Computed values

scandium(III) telluride (space group C2/m) / r2SCAN and r2SCAN+rVV10 / static dielectric constant κ 24.6
YRuAl$_3$ (space group Pm-3m) / r²SCAN / L* (CIELAB colour) 75 / color coordinate a* -1 / CIE 1976 b* coordinate 2 / chroma in the CIE L*a*b* colour space 2